Calculated properties

Compound  Space group  Method  Remark  Result
doubly substituted Au2Ga (Au → Ni at 8 of 16 Au sites, Ga → Pb at 2 of 8 Ga sites)  -  r2SCAN  it fails the test of stability  relative volume change upon formation from the pure elements -4.94 %; ΔHf -0.124 eV/atom; energy relative to competing phases 0.11 eV/atom
trigonal Sc2YN3  P-3m1  r2SCAN  -  lowest Γ-point phonon frequency excluding acoustic modes (imaginary reported as negative) 149.2 cm-1; average linear thermal expansion coefficient at 300 K 8.078 ppm/K; α⊥c(300 K) 8.297 ppm/K; c-axis coefficient of thermal expansion (CTE) at 300 K 7.638 ppm/K; overall Grueneisen parameter (T = 300 K) 1.816; molar heat capacity at constant pressure and 300 K 118.86 J/(mol K)
monoclinic manganese bismuth selenide (Bi2MnSe4)  C2/m  r2SCAN+rVV10  -  heat capacity at constant volume (50 K) 84.0 J/(mol K); heat capacity at constant volume (100 K) 138.6 J/(mol K); heat capacity at constant volume (200 K) 163.8 J/(mol K); heat capacity at constant volume (298 K) 169.4 J/(mol K); heat capacity at constant volume (600 K) 173.6 J/(mol K); heat capacity at constant volume (1000 K) 174.3 J/(mol K)
cubic La3Te4  I-43d  r2SCAN+rVV10  -  heat capacity at constant volume (50 K) 100.1 J/(mol K); heat capacity at constant volume (100 K) 149.1 J/(mol K); heat capacity at constant volume (200 K) 168.0 J/(mol K); heat capacity at constant volume (298 K) 171.5 J/(mol K); heat capacity at constant volume (600 K) 173.6 J/(mol K); heat capacity at constant volume (1000 K) 174.3 J/(mol K)
orthorhombic TaTiC2  Pmmn  r2SCAN  -  lowest Γ-point phonon frequency excluding acoustic modes (imaginary reported as negative) 116.0 cm-1; average linear thermal expansion coefficient at 300 K 5.589 ppm/K; overall Grueneisen parameter (T = 300 K) 1.782; molar heat capacity at constant pressure and 300 K 72.80 J/(mol K); entropy (298.15 K) 66.84 J/(mol K)
tetragonal Ta5WCo4  P4/mmm  PBEsol+DMFT  -  electronic specific-heat coefficient γ 39.38 mJ/(mol K²)
monoclinic Na6Ho8O12(O2)3  P21/c  r2SCAN, harmonic, at constant volume  -  harmonic vibrational heat capacity at 298 K calculated with r2SCAN 659 J/(mol K)
Nb2Si3C5  P3m1  PBEsol+DMFT  -  electronic specific-heat coefficient γ 11.97 mJ/(mol K²)